Calculations on SiPBr [Ima2] with DFT-LDA (remark: doubtful: it relaxed to a cell whose proportions differ from the given one's by over 8%) yield a conventional cell volume of 293.5 Å³ and a number of atoms in the cell of 12.
With DFT (r2SCAN), we obtain for Ti5Mo2Zn2C6 [R3m, No. 160] a conventional cell volume (hexagonal axes) of 509.0 Å³ and a number of atoms in the cell of 45.